[r2SCAN] MnUSe3 (Cmcm): shear modulus = 33.3 GPa, Young's modulus = 86.5 GPa, Poisson ratio = 0.30, density = 7.60 g/cm³, hydrostatic bulk modulus = 69.9 GPa, universal anisotropy index = 0.22; vs lab value: density 7.63 g/cm³ (orthorhombic, X-ray density)
[r2SCAN] GeRuS (Pmn2₁, No. 31), at 600 K: frequency below which heat is carried in 100 nm grains (50%) = 90 cm-1, frequency below which heat is carried in 100 nm grains (90%) = 134 cm-1